First-principles data

Formula, Space group, System, Method, Remark, Result
CaSb₂O₄, No. 12, holes, HSE06+SOC, -, Seebeck coefficient α for a doping density of 1e+18/cm³ at room temperature 566 uV/K; Seebeck coefficient α for a doping density of 1e+19/cm³ at room temperature 368 uV/K; Seebeck coefficient α for a doping density of 1e+20/cm³ at room temperature 175 uV/K; Seebeck coefficient α for a doping density of 1e+21/cm³ at room temperature 46 uV/K
K₂TlLaBr₆ (potassium thallium lanthanum bromide), No. 146, -, r2SCAN+rVV10, -, nearest-neighbour La–Br distance 2.94 Å; nearest-neighbour K–Br distance 3.21 Å; nearest-neighbour Tl–Br distance 3.21 Å
CaGa₆Te₁₀ (calcium gallium telluride), No. 5, -, r2SCAN+rVV10, -, me* 0.69 m₀
AgNO₃, No. 161, -, r2SCAN+SOC, -, r2SCAN band gap with spin-orbit coupling 2.16 eV
Zr₂CoGe₂ (zirconium cobalt germanide), No. 12, at 5 GPa, PBEsol, -, atomic volume 16 A^3/atom
intermetallic Co₇Pt, No. 225, -, r2SCAN, -, Im ε_inter at ħω = 3 eV 17; Im ε_inter at ħω = 5 eV 5.1
Zr2Fe7, C2/m, -, r2SCAN, -, magnetic moment 1.7 μB/atom
LaMgB₁₂ (lanthanum magnesium boride), No. 123, -, r2SCAN, -, B–B nearest-neighbor distance 1.64 Å; nearest-neighbour Mg–B distance 3.02 Å; nearest-neighbour La–B distance 3.03 Å
La2H5, I41/amd, -, r2SCAN+SOC, "The undoped crystal's own electrons and holes change the coefficient by 10 μV/K or more up to 10²¹ per cm³ at 300 K, up to 10²¹ at 600 K and up to 10²¹ at 900 K, and the second set's often at heavier doping and lower temperature too. Those values, of which some even have their sign reversed, hang on the overlap, and on giving electrons and holes the same relaxation time. r2SCAN can close a real gap. HSE06 gives these bands no gap", thermoelectric power of the undoped crystal at room temperature -6 uV/K; thermoelectric power of the undoped crystal at 600 K -12 uV/K; thermoelectric power of the undoped crystal at 900 K -15 uV/K
Na₂UTeO₇, No. 40, holes, HSE06+SOC, "The holes are so heavy that they may hop rather than move in bands, which the calculation assumes", Seebeck coefficient α for a doping density of 1e+18/cm³ at 900 K 810 uV/K; Seebeck coefficient α for a doping density of 1e+19/cm³ at 900 K 612 uV/K; Seebeck coefficient α for a doping density of 1e+20/cm³ at 900 K 413 uV/K; Seebeck coefficient α for a doping density of 1e+21/cm³ at 900 K 212 uV/K
1T-PtSe₂, No. 164, at 600 K, r2SCAN+rVV10, -, "median heat-carrier speed in the most thermally conductive direction 2.1 km/s; median phonon lifetime (heat-carrying modes, κ_max direction) 13 ps"
sulvanite-type Cu₃NbS₄, -, -, r2SCAN, -, quadrupole asymmetry parameter for sulfur 0.00; magnitude of CQ(S) 7.05 MHz; highest nuclear quadrupole resonance frequency of sulfur 3.53 MHz
amorphous Hf2Si2O5N2, -, "Pb on Hf's site, mean over sites", HSE06, this method failed its lab check in oxides; a learned potential made the glass, (0/−1) level relative to the valence band maximum 1.72 eV; (0/−1) level's depth below the conduction band minimum 2.67 eV; (−1/−2) level relative to the valence band maximum 1.32 eV; (−1/−2) level's depth below the conduction band minimum 3.07 eV; (0/−2) level relative to the valence band maximum 1.52 eV; (0/−2) level's depth below the conduction band minimum 2.87 eV
La₄RhTe₃ (lanthanum rhodium telluride), No. 221, -, r2SCAN+rVV10, -, atomic volume 32 A^3/atom
BiCrS₃ (bismuth chromium sulfide), No. 11, -, r2SCAN+rVV10, -, on-site magnetic moment m_Cr 2.83 μB
LaN (lanthanum nitride), No. 225, temperature: 300, "Boltzmann equation in PET-MAD, on a structure that the potential relaxed and DFT didn't", -, "directionally averaged lattice contribution to the thermal conductivity at room temperature (MLFF + BTE) 8.11 W/m-K; BTE-calculated κ_latt in the direction of easiest heat flow at room temperature (ML interatomic potential) 8.11 W/m-K; Boltzmann-transport lattice thermal conductivity κl along the poorest-conducting direction at room temperature from a machine-learned force field 8.11 W/m-K; lattice thermal conductivity anisotropy ratio κ_max/κ_min at room temperature (BTE, machine-learned potential) 1.00; orientation-averaged phonon thermal conductivity at room temperature excluding phonon-isotope scattering (BTE with MLIP force constants) 8.11 W/m-K; avg. phonon linewidth/frequency (300 K, BTE, ML potential) 3.90 %"
intermetallic MnGaAl₃, No. 74, -, r2SCAN, -, atomic volume 16 A^3/atom
Rb₂NpPuBr₈ (rubidium neptunium plutonium bromide), No. 2, -, HSE06, -, calculated smallest direct gap 2.68 eV
stibnite Sb2S3, Pnma, holes, r2SCAN+SOC, -, Seebeck coefficient α for a doping density of 1e+18/cm³ at room temperature 544 uV/K; Seebeck coefficient α for a doping density of 1e+19/cm³ at room temperature 352 uV/K; Seebeck coefficient α for a doping density of 1e+20/cm³ at room temperature 194 uV/K; Seebeck coefficient α for a doping density of 1e+21/cm³ at room temperature 73 uV/K
intermetallic W₈Mn, No. 139, -, r2SCAN, -, atomic volume 16 A^3/atom
Na₅Hf₂F₁₃ (sodium hafnium fluoride), No. 12, "point defect v_F, site 8j at 0.13 0.27 0.93, in the growth that favours it most", r2SCAN with HSE06 band edges, further charges may be stable, defect formation energy with EF halfway between the VBM and CBM -1.57 eV
CsTaCl₆ (cesium tantalum chloride), No. 216, -, PBEsol, -, atomic volume 34 A^3/atom
Tl₂Nb₃Br₉ (thallium niobium bromide), No. 12, at 600 K, r2SCAN+rVV10, -, wavenumber below which modes carry 50% of the heat in a polycrystal with 100 nm grains 16 cm⁻¹; wavenumber below which modes carry 90% of the heat in a polycrystal with 100 nm grains 44 cm⁻¹
Ba3Pd2Au4, C2/m, -, r2SCAN, -, elastic shear modulus 18.3 GPa; Young's modulus 49.3 GPa; Poisson's ratio (μ) 0.35; theoretical density 9.43 g/cm³; bulk modulus B 49.9 GPa; AU 0.56
Cs₃CdCl₅ (cesium cadmium chloride), No. 140, -, r2SCAN+rVV10, -, u_rms of Cs along c at 298 K 0.190 Å; rms displacement of Cs perpendicular to c at 298 K 0.161 Å; u_rms of Cd along c at 298 K 0.136 Å; rms displacement of Cd perpendicular to c at 298 K 0.173 Å; u_rms of Cl along c at 298 K 0.201 Å; rms displacement of Cl perpendicular to c at 298 K 0.191 Å
La2RuC4, Ibam, -, r2SCAN, -, Im ε_inter at ħω = 3 eV 12; Im ε_inter at ħω = 5 eV 7.0
Co4PtNiAl2, Cmmm, -, PBEsol, -, a-axis lattice constant 5.065 Å; unit-cell parameter b 7.230 Å; c 5.093 Å; theoretical density 9.677 g/cm³; average distance from each atom to its closest neighbor 2.472 Å
Sc₆SiP₂S₃, No. 12, -, r2SCAN, -, worst-axis resistivity scaling figure of merit ρ0 × λ 20.5 ×10⁻¹⁶ Ω m²
C₈H₆Br₂HgN₄, No. 14, -, r2SCAN+rVV10, -, elastic stiffness constant C46 0.1 GPa
Mg5STe4, I-4m2, -, PBEsol, -, formation energy per atom -0.9 eV atom⁻¹
Cu₁.₅Ag₁.₅AsS₄, No. 31, random alloy, HSE06, -, calculated bandgap bowing coefficient b 0.50 eV
Rb₃AuBr₂ (rubidium gold bromide), No. 139, on the lattice of Rb3AuI2, r2SCAN, -, calculated Eg 3.3 eV